Calculations on orthorhombic Hf3Co2Si3 (Cmcm) with DFT-r2SCAN (remark: metallic, and in good metals electrons carry most of the heat) yield a B/G of 1.58, a longitudinal sound velocity of 5.66 km/s, a transverse acoustic velocity of 3.32 km/s, an average speed of sound of 3.68 km/s, a Debye temperature θ_D of 444 K and a minimum lattice contribution to the thermal conductivity of 1.1 W/mK.